- Pd2PtSn3 (P63/mcm): r2SCAN volume of the conventional unit cell 242.2 Å³, number of atoms in the cell 12
- Ga2PAs (Ima2): PBEsol volume of the conventional unit cell 682.8 Å³, number of formula units Z 8, volume per atom 21.34 Å³
- SrFeRhP2 (I-4m2, #119): PBEsol volume of the conventional unit cell 169.8 Å³, number of atoms in the cell 10
- Pd5CdSe (P4/mmm, #123): r2SCAN volume of the conventional unit cell (Z = 1) 114.9 Å³